Computed values

Task: estimate the r²SCAN+U result for CaMn$_2$O$_{14}$P$_4$ (space group P1).
Answer: electron band mass 1.10 m_e

Q: What does r2SCAN meta-GGA give for CdCl$_6$Li$_2$Mg (space group R3)?
A: The electron band mass is 0.60 m_e.

Q: What does r2SCAN meta-GGA give for ZnSnF4 (space group C2/c)?
A: The electron band mass is 1.50 m_e.

Q: What does GGA-PBEsol give for Mg3PbZn2S6 (space group P1)?
A: The electron band mass is 0.85 m_e.

Q: What does r²SCAN+rVV10 give for KNb2Cl11 (space group P-1)?
A: The electron band mass is 2.20 m_e.

Q: What does r²SCAN+U give for Li2MnSnO4 (space group I-4m2)?
A: The electron band mass is 0.41 m_e.

Q: What does mBEEF give for PtS$_8$Se$_2$Sn$_4$ (space group P3m1)?
A: The electron band mass is 0.63 m_e.

Q: What does LDA (VWN) give for Ba$_2$BiO$_6$P (space group Fm-3m)?
A: The electron band mass is 0.41 m_e.

Task: estimate the GGA-PBEsol result for BN$_4$PSi (space group R3).
Answer: electron band mass 1.55 m_e

Q: What does r2SCAN meta-GGA give for CaPb$_2$SnTe$_4$ (space group P2/m) (remark: doubtful)?
A: The electron band mass is 0.14 m_e.

Q: What does r2SCAN meta-GGA give for Cs$_3$F$_9$Hg$_2$ (space group P-3m1)?
A: The electron band mass is 2.20 m_e.

Task: estimate the DFT-LDA result for CsSe$_3$ (space group P-1) (+1.6% uniaxial strain along [001]).
Answer: electron band mass 0.96 m_e

Task: estimate the r²SCAN+rVV10 result for C$_{19}$H$_{24}$N$_4$O$_3$ (space group P1).
Answer: electron band mass 3.00 m_e

Q: What does r²SCAN+U give for LiMn2O4 (space group C2/m)?
A: The electron band mass is 0.97 m_e.

Task: estimate the r²SCAN+rVV10 result for AgHgITe (space group R3m).
Answer: electron band mass 0.05 m_e

Task: estimate the r²SCAN+rVV10 result for Rb2CaGeI6 (space group Fm-3m).
Answer: electron band mass 0.37 m_e

Q: What does SOGGA give for Nb3VO10 (space group Pm)?
A: The electron band mass is 1.77 m_e.

Q: What does r²SCAN+rVV10 give for Rb2KAsBr6 (space group Fm-3m)?
A: The electron band mass is 0.57 m_e.

Q: What does r²SCAN+U give for FeP2O7 (space group C2/m)?
A: The electron band mass is 45.00 m_e.

Task: estimate the r²SCAN+rVV10 result for MgPo (space group F-43m).
Answer: electron band mass 0.12 m_e

Q: What does WC give for AuCl$_4$K$_5$ (space group C2/m) (remark: doubtful)?
A: The electron band mass is 0.59 m_e.

Task: estimate the r²SCAN+D3(BJ) result for BiFO (space group R-3m) (+3% shear strain between [1-100] and [0001]).
Answer: electron band mass 0.53 m_e

Task: estimate the r²SCAN+rVV10 result for (H3O)2ZrF6 (space group C2/c).
Answer: electron band mass 37.00 m_e

Q: What does revTPSS give for a 2D sheet of MoS$_3$SeW (+2% uniaxial strain in its plane, at right angles to a shortest lattice vector)?
A: The electron band mass is 0.37 m_e.